Simulation summary

Zn₅Sc (C2/m) by DFT-r2SCAN -> unit cell volume (12 atoms) 188.4 Å³
Mg4Pt2PdZn (C2/m) by DFT-PBEsol -> unit cell volume (Z = 2) 251.4 Å³
Sr2OTe (P4/nmm) by DFT-PBEsol -> unit cell volume 211.9 Å³, number of atoms in the cell 8
Nb₅TaO₁₅ (P1) by DFT-r2SCAN -> unit cell volume 269.6 Å³, number of atoms in the cell 21, volume per atom 12.84 Å³
L12 Ag₃Mg (Pm3̄m) by DFT-PBEsol -> unit cell volume (Z = 1) 67.88 Å³, volume per atom 16.97 Å³
Lu2Mo2C3 (C2/m) by DFT-r2SCAN -> unit cell volume (Z = 2) 196.3 Å³
IrTe2 (P-3m1) by r2SCAN+D4 -> unit cell volume 73.23 Å³, number of atoms in the cell 3
cubic HgCsCl₃ (Pm3̄m) by PBE+D3 -> unit cell volume 154.5 Å³, number of atoms in the cell 5
WTeO₅ (Pc) by DFT-r2SCAN -> unit cell volume 201.6 Å³, number of atoms in the cell 14, volume per atom 14.40 Å³
Al₄Fe₃ (I4/mmm) by DFT-PBEsol -> unit cell volume (14 atoms) 173.5 Å³
HfRb₂O₃ (C2/m) by DFT-r2SCAN -> unit cell volume (Z = 4) 403.2 Å³
PtNiO₄ (Cmmm) by r2SCAN+U -> unit cell volume 125.4 Å³, number of atoms in the cell 12
Cd₄Se₃Te (P3m1) by DFT (LDA) -> unit cell volume 232.1 Å³, number of atoms in the cell 8, volume per atom 29.02 Å³
ReMoS₃Se (Pm) by PBE+D3(BJ) -> unit cell volume (Z = 1) 106.1 Å³
Zr5MoN6 (P-3m1) by PET-OMAD-S (machine-learned potential) -> unit cell volume (12 atoms) 137.1 Å³
MoIn15Al16Sb32 (P-42m) by r2SCAN+rVV10 -> unit cell volume (Z = 1) 2026 Å³, volume per atom 31.65 Å³
CuLi₂TeS₃I (Cm) by DFT-PBE -> unit cell volume 388.3 Å³, number of formula units Z 2
Al₂Co (Fm3̄m) by DFT (LDA) -> unit cell volume 171.8 Å³, number of atoms in the cell 12
TiHfS₃Se (Cm) by rVV10 (remark: doubtful: it relaxed to a cell whose proportions differ from the given one's by over 8%) -> unit cell volume 264.0 Å³, number of formula units Z 2
Ti3Pd (Pm-3n) by MACE-MPA-0 (machine-learned potential) -> unit cell volume (Z = 2) 129.2 Å³
MoW₂GeSi₅ (I4mm) by PET-MAD-S 1.6 (machine-learned potential) -> unit cell volume 244.7 Å³, number of atoms in the cell 18, volume per atom 13.59 Å³
Ni₄SiGe₃ (Pm) by DFT-PBEsol -> unit cell volume 102.4 Å³, number of formula units Z 1
Ta₂Cu₃Tl₃S₈ (C2) by DFT-r2SCAN -> unit cell volume 804.2 Å³, number of atoms in the cell 32, volume per atom 25.13 Å³
RhSrBaO₃ (C2/m) by DFT-PBEsol -> unit cell volume 375.8 Å³, number of atoms in the cell 24
C49 zirconium disilicide by DFT-r2SCAN -> unit cell volume 201.0 Å³, number of atoms in the cell 12
In₄Ag₅K₂ (Fmmm) by DFT-r2SCAN -> unit cell volume 1126 Å³, number of atoms in the cell 44, volume per atom 25.58 Å³
NiHfGe (P6̄m2) by PET-OMat-S (machine-learned potential) -> unit cell volume (Z = 1) 46.56 Å³
CaNiAsN (P4/nmm) by DFT (LDA) -> unit cell volume (8 atoms) 113.0 Å³
Au₃SiTe₄ (I4̄2m) by PET-OMat-S (machine-learned potential) -> unit cell volume (16 atoms) 485.9 Å³, volume per atom 30.37 Å³
Ga₂PSb (Cm) by DFT (LDA) -> unit cell volume 562.8 Å³, number of atoms in the cell 24
MnNb₂Si₂ (P4/mbm) by DFT-r2SCAN -> unit cell volume (10 atoms) 149.9 Å³, volume per atom 14.99 Å³
AgInS2 (F-43m) by DFT-PBE -> unit cell volume 4122 Å³, number of atoms in the cell 64